Computed values

When Cmcm Gd3NbO7(100) on Cc Cu2SiS3(010) is calculated with r²SCAN+rVV10, the work of separation is 1.66 J/m² and the shortest distance across is 1.61 Å.

When tetragonal ZrO2(001) covered by cubic Li(100), coincidence cell 4 is calculated with r²SCAN+rVV10 (remark: this method failed a lab check: work of separation), the work of separation is 1.23 J/m².

When orthorhombic FeP2(101) covered by tetragonal BaNb4O6(100) is calculated with r²SCAN+rVV10 (remark: this method failed a lab check: work of separation), the work of separation is 3.19 J/m².

We ran r²SCAN+rVV10 on cubic AlAs(110) covered by cubic SrF2(110) and found that its work of separation is 1.10 J/m², its shortest distance across is 1.81 Å and its interface dipole is -3.27 eV.

When cubic Cs2PbCl6(110) covered by rhombohedral MnTiO3(10-14) is calculated with r²SCAN+rVV10, the work of separation is 0.499 J/m², the shortest distance across is 2.34 Å and the interface dipole is -0.935 eV.

When hexagonal WS2(0001) covered by hexagonal ZrB2(0001) is calculated with r²SCAN+rVV10 (remark: this method failed a lab check: work of separation), the work of separation is 2.50 J/m².

When cubic InP(100) covered by monoclinic NdSe2(100) is calculated with r²SCAN+rVV10, the work of separation is 0.967 J/m², the shortest distance across is 2.86 Å and the interface dipole is 0.266 eV.

When rhombohedral Bi2Te3(0001) covered by rhombohedral InSe(0001) is calculated with r²SCAN+rVV10, the work of separation is 0.216 J/m², the shortest distance across is 3.57 Å and the interface dipole is 0.0101 eV.